r2SCAN gives Y2Pd5Cu2Zn (space group P4/mbm) a nearest-neighbour bond length d(Pd–Cu) of 2.50 angstrom, a nearest-neighbour bond length d(Y–Cu) of 2.66 angstrom and a nearest-neighbour bond length d(Pd–Zn) of 2.75 angstrom.

r2SCAN predicts that Ba3TeO6 (space group R-3, rhombohedral) has a nearest-neighbour bond length d(Te–O) of 1.95 angstrom and a nearest-neighbour bond length d(Ba–O) of 2.61 angstrom.

r2SCAN predicts that NbPd4Cu2 (space group P1, triclinic) has a first-neighbor distance r(Cu–Cu) of 2.55 angstrom, a nearest-neighbour bond length d(Pd–Cu) of 2.62 angstrom, a nearest-neighbour bond length d(Nb–Pd) of 2.64 angstrom and a first-neighbor distance r(Pd–Pd) of 2.66 angstrom.

r2SCAN gives TiSn2V2S6 (space group C2/m, monoclinic) a nearest-neighbour bond length d(V–S) of 2.40 angstrom, a nearest-neighbour bond length d(Ti–S) of 2.41 angstrom and a nearest-neighbour bond length d(Sn–S) of 2.67 angstrom.

r2SCAN predicts that Ca4Cu2Ga3 (space group C2/m, monoclinic) has a nearest-neighbour bond length d(Cu–Ga) of 2.51 angstrom and a nearest-neighbour bond length d(Ca–Cu) of 2.89 angstrom.

r2SCAN gives Y2UPuO8 (space group Pmmm, orthorhombic) a nearest-neighbour bond length d(U–O) of 2.17 angstrom, a nearest-neighbour bond length d(Pu–O) of 2.30 angstrom and a nearest-neighbour bond length d(Y–O) of 2.31 angstrom.

r2SCAN+U gives CeCr(AsO4)2 (space group P-3, trigonal) a nearest-neighbour bond length d(As–O) of 1.68 angstrom, a nearest-neighbour bond length d(Cr–O) of 1.96 angstrom and a nearest-neighbour bond length d(Ce–O) of 2.65 angstrom.

r2SCAN predicts that GdFeON (space group Pca21, orthorhombic) has a nearest-neighbour bond length d(Fe–N) of 1.88 angstrom and a nearest-neighbour bond length d(Gd–O) of 2.23 angstrom.

r2SCAN+rVV10 predicts that Cs2Li2TeSe (space group P4mm) has a nearest-neighbour bond length d(Li–Se) of 2.74 angstrom, a nearest-neighbour bond length d(Li–Te) of 2.83 angstrom, a nearest-neighbour bond length d(Cs–Li) of 3.57 angstrom and a nearest-neighbour bond length d(Cs–Te) of 3.72 angstrom.

r2SCAN predicts that Rh3Pt3B2 (space group Cmcm) has a nearest-neighbour bond length d(Rh–B) of 2.08 angstrom and a nearest-neighbour bond length d(Pt–B) of 2.11 angstrom.

r2SCAN+rVV10 predicts that Ba6PdIn (space group C2/m, monoclinic) has a nearest-neighbour bond length d(Ba–Pd) of 3.12 angstrom and a nearest-neighbour bond length d(Ba–In) of 3.48 angstrom.

r2SCAN gives TiRhZn6 (space group P-6m2, hexagonal) a first-neighbor distance r(Zn–Zn) of 2.66 angstrom, a nearest-neighbour bond length d(Ti–Zn) of 2.67 angstrom and a nearest-neighbour bond length d(Rh–Zn) of 2.68 angstrom.

r2SCAN+rVV10 predicts that BaSrZnP2 (space group Cmc21) has a nearest-neighbour bond length d(Zn–P) of 2.49 angstrom, a nearest-neighbour bond length d(Sr–P) of 2.95 angstrom and a nearest-neighbour bond length d(Ba–P) of 3.11 angstrom.

r2SCAN gives DyPt2Si2 (space group I4/mmm) a first-neighbor distance r(Si–Si) of 2.32 angstrom, a nearest-neighbour bond length d(Pt–Si) of 2.45 angstrom and a nearest-neighbour bond length d(Dy–Si) of 3.16 angstrom.

r2SCAN+U gives Na2Ni(CO3)(PO4) (space group P1) a nearest-neighbour bond length d(C–O) of 1.24 angstrom, a nearest-neighbour bond length d(P–O) of 1.52 angstrom, a nearest-neighbour bond length d(Ni–O) of 1.90 angstrom and a nearest-neighbour bond length d(Na–O) of 2.25 angstrom.

r2SCAN+rVV10 predicts that CsYbCoS3 (space group Cmcm) has a nearest-neighbour bond length d(Co–S) of 2.25 angstrom, a nearest-neighbour bond length d(Yb–S) of 2.69 angstrom and a nearest-neighbour bond length d(Cs–S) of 3.49 angstrom.

r2SCAN gives Ba2Zn7In (space group P-4m2, tetragonal) a first-neighbor distance r(Zn–Zn) of 2.60 angstrom, a nearest-neighbour bond length d(Zn–In) of 2.73 angstrom and a nearest-neighbour bond length d(Ba–Zn) of 3.47 angstrom.

r2SCAN+U gives Ti2O3 (space group C2/m, monoclinic) a nearest-neighbour bond length d(Ti–O) of 1.88 angstrom.

r2SCAN+U+rVV10 gives NaCdMnCl5 (space group C2/c, monoclinic) a nearest-neighbour bond length d(Mn–Cl) of 2.35 angstrom, a nearest-neighbour bond length d(Cd–Cl) of 2.57 angstrom and a nearest-neighbour bond length d(Na–Cl) of 2.77 angstrom.

r2SCAN+U gives Li4Fe3V3W2O16 (space group P1, triclinic) a nearest-neighbour bond length d(Li–O) of 1.81 angstrom, a nearest-neighbour bond length d(W–O) of 1.81 angstrom, a nearest-neighbour bond length d(Fe–O) of 1.93 angstrom and a nearest-neighbour bond length d(V–O) of 1.93 angstrom.

r2SCAN predicts that Y4Sc3Rh2 (space group C2/m, monoclinic) has a nearest-neighbour bond length d(Sc–Rh) of 2.63 angstrom, a nearest-neighbour bond length d(Y–Rh) of 2.80 angstrom and a nearest-neighbour bond length d(Y–Sc) of 3.40 angstrom.

r2SCAN predicts that TaCo4Au (space group F-43m, cubic) has a first-neighbor distance r(Co–Co) of 2.37 angstrom, a nearest-neighbour bond length d(Ta–Co) of 2.79 angstrom and a nearest-neighbour bond length d(Co–Au) of 2.80 angstrom.

r2SCAN+rVV10 gives PdPoCl2 (space group P21/m, monoclinic) a nearest-neighbour bond length d(Pd–Cl) of 2.49 angstrom, a nearest-neighbour bond length d(Pd–Po) of 2.66 angstrom and a nearest-neighbour bond length d(Po–Cl) of 2.85 angstrom.

r2SCAN+U gives BiMg30VO32 (space group P4/mmm) a nearest-neighbour bond length d(Mg–O) of 1.86 angstrom, a nearest-neighbour bond length d(V–O) of 2.14 angstrom and a nearest-neighbour bond length d(Bi–O) of 2.30 angstrom.

r2SCAN+rVV10 predicts that C7H5ClO2Os (space group P21/c, monoclinic) has a nearest-neighbour bond length d(H–C) of 1.08 angstrom, a nearest-neighbour bond length d(C–O) of 1.15 angstrom, a nearest-neighbour bond length d(Os–C) of 1.87 angstrom and a nearest-neighbour bond length d(Os–Cl) of 2.41 angstrom.

r2SCAN predicts that Rb3Na2ZnF9 (space group P-3m1, trigonal) has a nearest-neighbour bond length d(Zn–F) of 1.92 angstrom, a nearest-neighbour bond length d(Na–F) of 2.21 angstrom and a nearest-neighbour bond length d(Rb–F) of 2.95 angstrom.

r2SCAN gives BaPdCr2O8 (space group P-3) a nearest-neighbour bond length d(Cr–O) of 1.63 angstrom, a nearest-neighbour bond length d(Pd–O) of 2.13 angstrom and a nearest-neighbour bond length d(Ba–O) of 2.89 angstrom.

r2SCAN gives CsMgPuF6 (space group Imma, orthorhombic) a nearest-neighbour bond length d(Mg–F) of 1.97 angstrom, a nearest-neighbour bond length d(Pu–F) of 2.30 angstrom and a nearest-neighbour bond length d(Cs–F) of 3.05 angstrom.

r2SCAN+rVV10 gives RbLaGeSe4 (space group P21) a nearest-neighbour bond length d(Ge–Se) of 2.33 angstrom, a nearest-neighbour bond length d(La–Se) of 3.05 angstrom and a nearest-neighbour bond length d(Rb–Se) of 3.44 angstrom.

r2SCAN+rVV10 predicts that C13H7Cl2N2O2 (space group P-1, triclinic) has a nearest-neighbour bond length d(C–H) of 1.08 angstrom, a nearest-neighbour bond length d(O–N) of 1.26 angstrom, a nearest-neighbour bond length d(C–N) of 1.37 angstrom, a first-neighbor distance r(C–C) of 1.38 angstrom and a nearest-neighbour bond length d(C–Cl) of 1.73 angstrom.

r2SCAN+rVV10 predicts that NH4Br (space group P-43m, cubic) has a nearest-neighbour bond length d(N–H) of 1.03 angstrom and a nearest-neighbour bond length d(H–Br) of 2.42 angstrom.

r2SCAN predicts that BiHfNbO6 (space group P42nm, tetragonal) has a nearest-neighbour bond length d(Nb–O) of 1.96 angstrom, a nearest-neighbour bond length d(Hf–O) of 2.08 angstrom and a nearest-neighbour bond length d(Bi–O) of 2.28 angstrom.